First-principles data

* tetragonal Fe3Rh2 in I4/mmm: SOGGA DOS within ~0.2 eV of EF 0.996 states/eV per atom, spin polarization around the Fermi energy -45.15 %, maximum spin magnetic moment on a single atom 3.077 Bohr magnetons
* tetragonal Bi2NiSc in P4/nmm, at 2 GPa: r²SCAN DOS within ~0.2 eV of EF 0.581 states/eV per atom